First-principles data

Task: estimate the r2SCAN meta-GGA result for Zr3MnGa3 [C2/m].
Answer: free-carrier plasma frequency 2.02 eV, root-mean-square Fermi velocity 2.54 ×10⁵ m/s, figure of merit ρ0λ 32.5 ×10⁻¹⁶ Ω m², lowest Drude plasma frequency 1.73 eV, maximum plasma frequency 2.22 eV and ρ0λ along the best axis 27.2 ×10⁻¹⁶ Ω m²

Q: What does r2SCAN meta-GGA give for Y6RuPd5 [Cmmm, #65]?
A: The free-carrier plasma frequency is 5.09 eV, the root-mean-square Fermi velocity is 6.17 ×10⁵ m/s, the figure of merit ρ0λ is 12.2 ×10⁻¹⁶ Ω m², the lowest Drude plasma frequency is 4.94 eV, the maximum plasma frequency is 5.18 eV and the ρ0λ along the best axis is 11.3 ×10⁻¹⁶ Ω m².

Task: estimate the r2SCAN meta-GGA result for HfZnGe [I4/mmm, #139].
Answer: free-carrier plasma frequency 4.49 eV, root-mean-square Fermi velocity 6.20 ×10⁵ m/s, figure of merit ρ0λ 16.4 ×10⁻¹⁶ Ω m², lowest Drude plasma frequency 3.22 eV, maximum plasma frequency 5.01 eV and ρ0λ along the best axis 13.6 ×10⁻¹⁶ Ω m²

Task: estimate the r2SCAN meta-GGA result for Y4PdGe3 [Pmm2, #25].
Answer: free-carrier plasma frequency 2.75 eV, root-mean-square Fermi velocity 3.11 ×10⁵ m/s, figure of merit ρ0λ 23.9 ×10⁻¹⁶ Ω m², lowest Drude plasma frequency 1.62 eV, maximum plasma frequency 3.67 eV and ρ0λ along the best axis 16.1 ×10⁻¹⁶ Ω m²

Task: estimate the r2SCAN meta-GGA result for Er2FeGa8 [P4/mmm].
Answer: free-carrier plasma frequency 3.68 eV, root-mean-square Fermi velocity 5.35 ×10⁵ m/s, figure of merit ρ0λ 21.1 ×10⁻¹⁶ Ω m², lowest Drude plasma frequency 3.58 eV, maximum plasma frequency 3.73 eV and ρ0λ along the best axis 20.4 ×10⁻¹⁶ Ω m²

Task: estimate the r2SCAN meta-GGA result for NiRh3 [I4/mmm].
Answer: free-carrier plasma frequency 6.32 eV, root-mean-square Fermi velocity 4.41 ×10⁵ m/s, figure of merit ρ0λ 5.97 ×10⁻¹⁶ Ω m², lowest Drude plasma frequency 5.55 eV, maximum plasma frequency 6.68 eV and ρ0λ along the best axis 5.60 ×10⁻¹⁶ Ω m²

Q: What does r2SCAN meta-GGA give for Au4HgP10 [R3m, #160]?
A: The free-carrier plasma frequency is 2.84 eV, the root-mean-square Fermi velocity is 3.70 ×10⁵ m/s, the figure of merit ρ0λ is 24.2 ×10⁻¹⁶ Ω m², the lowest Drude plasma frequency is 2.77 eV, the maximum plasma frequency is 2.87 eV and the ρ0λ along the best axis is 23.4 ×10⁻¹⁶ Ω m².

Task: estimate the r2SCAN meta-GGA result for Ag4ZnAl7 [P-3m1, #164].
Answer: free-carrier plasma frequency 6.43 eV, root-mean-square Fermi velocity 9.96 ×10⁵ m/s, figure of merit ρ0λ 12.8 ×10⁻¹⁶ Ω m², lowest Drude plasma frequency 4.62 eV, maximum plasma frequency 7.16 eV and ρ0λ along the best axis 10.7 ×10⁻¹⁶ Ω m²

Task: estimate the r2SCAN meta-GGA result for CaSc5Ag6 [Immm].
Answer: free-carrier plasma frequency 4.29 eV, root-mean-square Fermi velocity 4.46 ×10⁵ m/s, figure of merit ρ0λ 12.6 ×10⁻¹⁶ Ω m², lowest Drude plasma frequency 3.97 eV, maximum plasma frequency 4.55 eV and ρ0λ along the best axis 11.3 ×10⁻¹⁶ Ω m²

Task: estimate the r2SCAN meta-GGA result for Sr2RhAu3Ga4 [P-4m2].
Answer: free-carrier plasma frequency 4.51 eV, root-mean-square Fermi velocity 5.68 ×10⁵ m/s, figure of merit ρ0λ 14.6 ×10⁻¹⁶ Ω m², lowest Drude plasma frequency 2.54 eV, maximum plasma frequency 5.23 eV and ρ0λ along the best axis 10.9 ×10⁻¹⁶ Ω m²

Q: What does r2SCAN meta-GGA give for Ba3SrPt3 [R-3, #148]?
A: The free-carrier plasma frequency is 1.78 eV, the root-mean-square Fermi velocity is 3.10 ×10⁵ m/s, the figure of merit ρ0λ is 51.1 ×10⁻¹⁶ Ω m², the lowest Drude plasma frequency is 1.44 eV, the maximum plasma frequency is 1.93 eV and the ρ0λ along the best axis is 44.5 ×10⁻¹⁶ Ω m².

Task: estimate the r2SCAN meta-GGA result for Sr2Mg2Cu [C2/c, #15].
Answer: free-carrier plasma frequency 3.31 eV, root-mean-square Fermi velocity 4.32 ×10⁵ m/s, figure of merit ρ0λ 20.7 ×10⁻¹⁶ Ω m², lowest Drude plasma frequency 2.72 eV, maximum plasma frequency 3.93 eV and ρ0λ along the best axis 15.9 ×10⁻¹⁶ Ω m²

Q: What does r2SCAN meta-GGA give for full-Heusler Mn2VSi?
A: The free-carrier plasma frequency is 3.18 eV, the root-mean-square Fermi velocity is 3.14 ×10⁵ m/s, the figure of merit ρ0λ is 15.7 ×10⁻¹⁶ Ω m² and the spin polarization of the current is -100 %.

Q: What does r2SCAN meta-GGA give for ZrCr2Al4 [I4/mmm]?
A: The free-carrier plasma frequency is 1.00 eV, the root-mean-square Fermi velocity is 1.98 ×10⁵ m/s, the figure of merit ρ0λ is 104 ×10⁻¹⁶ Ω m², the lowest Drude plasma frequency is 0.75 eV, the maximum plasma frequency is 1.11 eV and the ρ0λ along the best axis is 89.8 ×10⁻¹⁶ Ω m².

Task: estimate the r2SCAN meta-GGA result for WFe2B [Cmcm].
Answer: free-carrier plasma frequency 2.07 eV, root-mean-square Fermi velocity 2.03 ×10⁵ m/s, figure of merit ρ0λ 24.4 ×10⁻¹⁶ Ω m², lowest Drude plasma frequency 1.94 eV, maximum plasma frequency 2.21 eV and ρ0λ along the best axis 22.0 ×10⁻¹⁶ Ω m²

Q: What does r2SCAN meta-GGA give for Sc4Pd2Zn5 [P2/m, #10]?
A: The free-carrier plasma frequency is 3.51 eV, the root-mean-square Fermi velocity is 3.87 ×10⁵ m/s, the figure of merit ρ0λ is 17.0 ×10⁻¹⁶ Ω m², the lowest Drude plasma frequency is 2.91 eV, the maximum plasma frequency is 3.90 eV and the ρ0λ along the best axis is 14.9 ×10⁻¹⁶ Ω m².

Q: What does r2SCAN meta-GGA give for ScTiRuIr [F-43m]?
A: The free-carrier plasma frequency is 2.10 eV, the root-mean-square Fermi velocity is 5.09 ×10⁵ m/s and the figure of merit ρ0λ is 60.5 ×10⁻¹⁶ Ω m².

Task: estimate the r2SCAN meta-GGA result for Fe3Ni3Pd2 [Pmmm, #47].
Answer: free-carrier plasma frequency 6.04 eV, root-mean-square Fermi velocity 5.61 ×10⁵ m/s, figure of merit ρ0λ 10.3 ×10⁻¹⁶ Ω m², lowest Drude plasma frequency 5.93 eV, maximum plasma frequency 6.20 eV and ρ0λ along the best axis 8.83 ×10⁻¹⁶ Ω m²

Q: What does r2SCAN meta-GGA give for Co5Ni [Cmmm]?
A: The free-carrier plasma frequency is 7.07 eV, the root-mean-square Fermi velocity is 5.01 ×10⁵ m/s, the figure of merit ρ0λ is 6.84 ×10⁻¹⁶ Ω m², the lowest Drude plasma frequency is 7.04 eV, the maximum plasma frequency is 7.10 eV and the ρ0λ along the best axis is 6.38 ×10⁻¹⁶ Ω m².

Q: What does r2SCAN meta-GGA give for Zr6MnSe2 [P-62m, #189]?
A: The free-carrier plasma frequency is 2.62 eV, the root-mean-square Fermi velocity is 2.86 ×10⁵ m/s, the figure of merit ρ0λ is 22.6 ×10⁻¹⁶ Ω m², the lowest Drude plasma frequency is 1.84 eV, the maximum plasma frequency is 3.72 eV and the ρ0λ along the best axis is 12.0 ×10⁻¹⁶ Ω m².

Task: estimate the r2SCAN meta-GGA result for Y2CuSi2 [C2/m, #12].
Answer: free-carrier plasma frequency 2.35 eV, root-mean-square Fermi velocity 3.15 ×10⁵ m/s, figure of merit ρ0λ 32.7 ×10⁻¹⁶ Ω m², lowest Drude plasma frequency 1.98 eV, maximum plasma frequency 2.52 eV and ρ0λ along the best axis 28.1 ×10⁻¹⁶ Ω m²

Q: What does r2SCAN meta-GGA give for PdPtCu14 [Amm2, #38]?
A: The free-carrier plasma frequency is 6.06 eV, the root-mean-square Fermi velocity is 7.22 ×10⁵ m/s, the figure of merit ρ0λ is 10.4 ×10⁻¹⁶ Ω m², the lowest Drude plasma frequency is 5.53 eV, the maximum plasma frequency is 6.47 eV and the ρ0λ along the best axis is 9.72 ×10⁻¹⁶ Ω m².

Task: estimate the r2SCAN meta-GGA result for Ca3Pd2Al9 [Immm, #71].
Answer: free-carrier plasma frequency 3.85 eV, root-mean-square Fermi velocity 5.85 ×10⁵ m/s, figure of merit ρ0λ 20.4 ×10⁻¹⁶ Ω m², lowest Drude plasma frequency 3.57 eV, maximum plasma frequency 4.13 eV and ρ0λ along the best axis 18.1 ×10⁻¹⁶ Ω m²

Task: estimate the r2SCAN meta-GGA result for VNiIr6 [Fmmm].
Answer: free-carrier plasma frequency 5.46 eV, root-mean-square Fermi velocity 4.17 ×10⁵ m/s, figure of merit ρ0λ 7.66 ×10⁻¹⁶ Ω m², lowest Drude plasma frequency 4.74 eV, maximum plasma frequency 6.08 eV and ρ0λ along the best axis 7.12 ×10⁻¹⁶ Ω m²